Calculated properties

WMoCl4 (space group Cm)
functional: r2SCAN+U+rVV10
V/N: 23.5 Å^3/atom